Simulation summary

## FeCl$_3$ (Pnma)
r2SCAN+rVV10 results
total magnetic moment per formula unit: 0.00 μB

## rhombohedral LaOF
r2SCAN+rVV10 results
total spin moment per formula unit: 0.00 μB

## FePb$_2$TaO$_6$ (C2/m)
LDA results
remark: other calculations of this phase find no net moment
magnetic moment: 4.90 μB per formula unit

## Sr$_3$PrMn$_4$O$_{12}$ (Amm2)
r²SCAN results
remark: 4f moments left out
net magnetic moment: 0.00 μB/formula unit

## Ni$_4$Pd (Immm)
r2SCAN+rVV10 results
total spin moment: 3.39 μB/formula unit

## TaS2I2 (P-1)
HSE06+D3 results
total magnetic moment: 0.00 μB/formula unit

## Ni$_2$Cu (P2/m)
PBEsol results
remark: another spin order may be lower
magnetic moment: 0.83 μB per formula unit

## Y2ZrO2I4 (P3m1)
optB86b-vdW results
net magnetic moment: 0.00 μB/formula unit

## Ti$_2$TcPt (Fm$\bar{3}$m)
r²SCAN results
net magnetic moment: 0.00 μB per formula unit

## Rb$_3$MgAu$_{10}$ (Cmmm)
r²SCAN results
magnetic moment: 0.00 μB/formula unit

## AgPuMo2O8 (I-4)
r²SCAN results
total magnetic moment per formula unit: 5.00 μB

## Ru$_6$CoCu (Pm$\bar{3}$)
r²SCAN results
remark: doubtful; another spin order may be lower
magnetic moment: 2.65 μB/formula unit

## Ba$_2$LaMoO$_6$ (Fm$\bar{3}$m)
PBE results
total magnetic moment: 0.00 μB/formula unit

## Mg$_{14}$NbZn (Amm2)
r²SCAN results
total magnetic moment per formula unit: 0.00 μB

## WVSe$_3$Te (P3m1)
rev-vdW-DF2 results
remark: another spin order may be lower
magnetic moment: 0.84 μB/formula unit

## ZnMnO$_2$ (Pna2$_1$)
r²SCAN results
total spin moment: 0.00 μB/formula unit

## TlLaO$_3$ (P6$_3$/mmc)
HSE06 results
total spin moment: 0.00 μB per formula unit

## SnP$_4$F$_2$ (Pm)
r²SCAN results
total magnetic moment: 0.00 μB per formula unit

## PbSn$_3$O$_8$ (P2/m)
r2SCAN+rVV10 results
total spin moment per formula unit: 0.00 μB

## BaNiAs (P63/mmc)
PBE results
net moment per formula unit: 0.00 μB

## TaNF$_2$ (Pnma)
r2SCAN+rVV10 results
magnetic moment per formula unit: 0.00 μB

## Sc3Si (Cmcm)
PBE results
magnetic moment per formula unit: 0.00 μB

## NbVO4 (Cmmm)
revTPSS results
remark: other calculations of this phase find no net moment
total spin moment per formula unit: 1.99 μB

## VPb$_2$Cl$_6$ (C2/m)
PBEsol+SOC results
remark: another spin order may be lower
net moment per formula unit: 2.99 μB

## NiAl$_2$S$_4$ (P3m1)
r²SCAN results
total spin moment: 0.00 μB/formula unit

## double perovskite Ba2FeMoO6 (Fm-3m)
HSE06 results
remark: doubtful
total spin moment: 4.0 μB per formula unit

## FeCoB$_2$ (I$\bar{4}$m2)
WC results
magnetic moment per formula unit: 1.59 μB

## Fe3GeTe2 (P63/mmc)
PBE results
total spin moment per formula unit: 6.32 μB

## α-PbO
r2SCAN+rVV10 results
magnetic moment: 0.00 μB/formula unit

## normal spinel Mg$_2$TiO$_4$
r²SCAN results
total spin moment: 0.00 μB per formula unit

## PbIn2PaCl8 (P2/m)
r2SCAN+rVV10 results
magnetic moment: 1.00 μB/formula unit

## TiMnFe$_4$ (F$\bar{4}$3m)
r²SCAN results
total spin moment: 11.30 μB/formula unit